DFT results

* ordered AgTe0.5S0.5 in #36: r2SCAN+rVV10 isochoric heat capacity (50 K) 25.2 J/(mol K), isochoric heat capacity (100 K) 38.0 J/(mol K), isochoric heat capacity (200 K) 46.0 J/(mol K), isochoric heat capacity (298 K) 48.0 J/(mol K), isochoric heat capacity (600 K) 49.4 J/(mol K), isochoric heat capacity (1000 K) 49.8 J/(mol K)
* MnPSe4 in #12: r2SCAN+rVV10 energy above hull 74 meV/atom, cohesive energy 3.32 eV/atom, states at Fermi level 0.24 per eV per atom, unenhanced Sommerfeld coefficient 3.42 mJ/(mol K²), density 5.23 g/cm³
* La3Ba in #166: r2SCAN energy above hull 81 meV/atom, cohesive energy 3.38 eV/atom, states at Fermi level 1.21 per eV per atom, unenhanced Sommerfeld coefficient 11.36 mJ/(mol K²), density 5.38 g/cm³
* TiCaTeO6 in #149: r2SCAN vibrational entropy (50 K) 9.0 J/(mol K), vibrational entropy (100 K) 36.0 J/(mol K), vibrational entropy (200 K) 99.0 J/(mol K), vibrational entropy (298 K) 157.5 J/(mol K), vibrational entropy (600 K) 288.9 J/(mol K), vibrational entropy (1000 K) 396.9 J/(mol K)
* Zn11CuY in #12: r2SCAN energy above hull 9 meV/atom, cohesive energy 2.09 eV/atom, states at Fermi level 0.23 per eV per atom, unenhanced Sommerfeld coefficient 7.2 mJ/(mol K²), density 7.49 g/cm³
* Eu2P3O10 in #8: r2SCAN energy above hull 0.0 meV/atom, cohesive energy 5.73 eV/atom, states at Fermi level 0.74 per eV per atom, unenhanced Sommerfeld coefficient 26.4 mJ/(mol K²), density 4.89 g/cm³
* NiYSiN in #129, on the lattice of LaNiSiN: PBEsol+DMFT electronic heat capacity coefficient γ 4.768 mJ/(mol K²)
* GaPt2ScLa in #119: r2SCAN energy above hull 55 meV/atom, cohesive energy 5.59 eV/atom, states at Fermi level 0.82 per eV per atom, unenhanced Sommerfeld coefficient 9.70 mJ/(mol K²), density 10.18 g/cm³, formation energy with spin-orbit coupling -1.142 eV/atom
* amorphous Si25.9O59.2Na14.9: r2SCAN+rVV10 (remark: a learned potential made the glass) vibrational entropy at 300 K 2.09 k_B per atom, zero-point energy 90.8 meV/atom
* MnGeO4 in #31: r2SCAN, quasi-harmonic to first order, at constant pressure, with the electrons' part, if any heat capacity at constant pressure at 300 K by r2SCAN 103.8 J/(mol K)
* Sc6As2PTe3 in #12: r2SCAN energy above hull 37 meV/atom, cohesive energy 4.88 eV/atom, states at Fermi level 0.42 per eV per atom, unenhanced Sommerfeld coefficient 11.8 mJ/(mol K²), density 5.10 g/cm³, formation energy with spin-orbit coupling -1.529 eV/atom
* Mn2Yb in #40: r2SCAN cohesive energy 2.86 eV/atom, states at Fermi level 1.07 per eV per atom, unenhanced Sommerfeld coefficient 7.59 mJ/(mol K²), density 7.77 g/cm³, formation energy with spin-orbit coupling -0.047 eV/atom
* Au2LaCa3 in #26: r2SCAN energy above hull 27 meV/atom, cohesive energy 3.45 eV/atom, states at Fermi level 0.63 per eV per atom, unenhanced Sommerfeld coefficient 8.82 mJ/(mol K²), density 5.97 g/cm³, formation energy with spin-orbit coupling -0.635 eV/atom
* ScSe in #194: r2SCAN energy above hull 26 meV/atom, cohesive energy 5.09 eV/atom, states at Fermi level 0.58 per eV per atom, unenhanced Sommerfeld coefficient 2.76 mJ/(mol K²), density 4.98 g/cm³
* Cu3Ag2Co in #156: PBEsol+DMFT electronic heat capacity coefficient γ 48.492 mJ/(mol K²)
* ordered SiTe1.5S0.5 in #5: PBEsol mean linear thermal expansion coefficient at 300 K 12.05 10⁻⁶/K, mean Grüneisen parameter at 300 K 0.475, heat capacity at constant pressure at 300 K 67.92 J/(mol K), entropy at 298.15 K 110.40 J/(mol K)
* Ce5Cu19P12 in P31m: r2SCAN energy above hull 20 meV/atom, cohesive energy 4.34 eV/atom, states at Fermi level 0.48 per eV per atom, unenhanced Sommerfeld coefficient 41.0 mJ/(mol K²), density 6.95 g/cm³
* AuSn4 with 1/4 substitution of Au atoms by Fe: r2SCAN volume change on forming from the elements -1.55 %, heat of formation -0.0337 eV/atom, energy above competing phases 0.0434 eV/atom
* Co2CaSi2N in #139: PBEsol+DMFT electronic heat capacity coefficient γ 12.246 mJ/(mol K²)
* Ir6Rh5Co in #71: r2SCAN energy above hull 32 meV/atom, cohesive energy 6.22 eV/atom, states at Fermi level 1.03 per eV per atom, unenhanced Sommerfeld coefficient 29.2 mJ/(mol K²), density 17.35 g/cm³, formation energy with spin-orbit coupling -0.010 eV/atom
* RhPt9Sn2 in P4/mmm: r2SCAN energy above hull 46 meV/atom, cohesive energy 5.48 eV/atom, states at Fermi level 0.90 per eV per atom, unenhanced Sommerfeld coefficient 25.4 mJ/(mol K²), density 18.24 g/cm³, formation energy with spin-orbit coupling -0.198 eV/atom
* Cr2MnTeO8 in #65: r2SCAN+U isochoric heat capacity (50 K) 12 J/(mol K), isochoric heat capacity (100 K) 60 J/(mol K), isochoric heat capacity (200 K) 152 J/(mol K), isochoric heat capacity (298 K) 209 J/(mol K), isochoric heat capacity (600 K) 270 J/(mol K), isochoric heat capacity (1000 K) 288 J/(mol K)
* Mg5La4 in #139: r2SCAN energy above hull 95 meV/atom, cohesive energy 2.74 eV/atom, states at Fermi level 0.73 per eV per atom, unenhanced Sommerfeld coefficient 15.39 mJ/(mol K²), density 4.11 g/cm³
* Nb4CaSe8 in #12: r2SCAN energy above hull 66 meV/atom, cohesive energy 4.87 eV/atom, states at Fermi level 0.06 per eV per atom, unenhanced Sommerfeld coefficient 1.8 mJ/(mol K²), density 5.46 g/cm³